According to PBE+D3, InAlAsSb in R3m has a unit-cell volume (hexagonal axes) of 351.9 Å³ and a number of atoms in the cell of 12.
According to DFT (PBE), In4KRh2 in P4/mmm, No. 123 has a unit-cell volume of 186.2 Å³, a number of atoms in the cell of 7 and a volume per atom of 26.60 Å³.
At the GFN1-xTB (tight binding) level, zinc-blende GeSi shows a unit-cell volume of 185.1 Å³ and a number of formula units Z of 4.
At the PBE+D4 level, SSe3Te4Zn8 in I-4m2, No. 119 shows a unit-cell volume of 807.4 Å³ and a number of formula units Z of 2.
At the DFT (PBEsol) level, ScAlN2 in P-6m2 shows a unit-cell volume of 46.54 Å³ and a number of formula units Z of 1.
At the OFR2 level, Zr6PtSn in Pm-3 shows a unit-cell volume (8 atoms) of 165.2 Å³ and a volume per atom of 20.65 Å³.
At the PET-OMat-S (machine-learned potential) level, Al2GaInP4 in P-4m2, No. 115 shows a unit-cell volume of 177.1 Å³ and a number of formula units Z of 1.
According to r2SCAN meta-GGA, C3SiSn2 in Imm2, No. 44 has a unit-cell volume (12 atoms) of 167.2 Å³.
At the DFT (PBEsol) level, S3SeSr5Te in Cm, No. 8 shows a unit-cell volume of 580.2 Å³ and a number of formula units Z of 2.
At the r²SCAN+rVV10 level, Sc3SiC in Pm-3m shows a unit-cell volume of 85.74 Å³, a number of formula units Z of 1 and a volume per atom of 17.15 Å³.
At the EAM (force field) level, Au7Pt3 in Amm2, No. 38 shows a unit-cell volume of 327.4 Å³, a number of atoms in the cell of 20 and a volume per atom of 16.37 Å³.
At the HSE06 hybrid DFT level, CuO in P42/mmc shows a unit-cell volume (Z = 2) of 43.55 Å³.